compound & symmetry & functional & shortest distance from Os to its first shell of neighbours [Å] & longest distance from Os to its first shell of neighbours [Å] \\
\hline
monoclinic OsIrSe$_4$ & P2/m & rVV10 & 2.527 & 2.540 \\